Simulation summary

crystal	space group	system	functional	result
Al<sub>5</sub>In<sub>2</sub>Sb<sub>7</sub>	I-4m2	-	PET-OMat-S+D3(BJ) (machine-learned potential)	lowest optical phonon at the zone centre (negative if imaginary) 32.49 cm⁻¹; mean lattice thermal conductivity at 300 K 10.64 W/(m K); lattice thermal conductivity across the c axis at 300 K 12.69 W/(m K); mean lattice thermal conductivity at 300 K with a single isotope of each element 10.70 W/(m K)
BiCo<sub>4</sub>In<sub>4</sub>Sb<sub>3</sub>	P-43m	+2% axial strain in the [110] direction	HSE06	lowest optical phonon at the zone centre (negative if imaginary) 58.93 cm⁻¹
Ta2Si	I4/mcm	+2.4% uniaxial strain along [100]	MACE-MPA-0 (machine-learned potential)	lowest optical phonon at the zone centre (negative if imaginary) 82.97 cm⁻¹
Sc<sub>2</sub>CH<sub>2</sub>	P-3m1	biaxially strained by -0.5% in the (0001) plane	HSE06	lowest optical phonon at the zone centre (negative if imaginary) 220.1 cm⁻¹
wolframite indium orthotantalate	-	biaxially strained by +1% in the (001) plane	HSE12s	lowest optical phonon at the zone centre (negative if imaginary) 111.9 cm⁻¹
FeVNb	Imma	lattice fixed to that of NbMnFe	PBEsol	lowest optical phonon at the zone centre (negative if imaginary) 137.8 cm⁻¹
Al<sub>3</sub>GaSc<sub>2</sub>	Pmm2	-	PBEsol	lowest optical phonon at the zone centre (negative if imaginary) 89.48 cm⁻¹; electron-phonon coupling constant λ 0.253; electrons' mean free path at 300 K 10.65 nm
Sc<sub>2</sub>N	P6<sub>3</sub>mc	-	HSE12	lowest optical phonon at the zone centre (negative if imaginary) 65.89 cm⁻¹
MgSnSSe	-	2D form, both in-plane lattice constants changed by +1.5%	PET-OMat-S (machine-learned potential)	lowest optical phonon at the zone centre (negative if imaginary) 29.73 cm⁻¹
C4H11NO2	P21/c	-	r2SCAN+D3(BJ)	lowest optical phonon at the zone centre (negative if imaginary) 58.88 cm⁻¹
ZnAu<sub>2</sub>SiTe<sub>4</sub>	I-42m	-	PBEsol	lowest optical phonon at the zone centre (negative if imaginary) 23.52 cm⁻¹
K<sub>2</sub>TeCl<sub>4</sub>	I4/mmm	-	PBEsol	lowest optical phonon at the zone centre (negative if imaginary) 48.21 cm⁻¹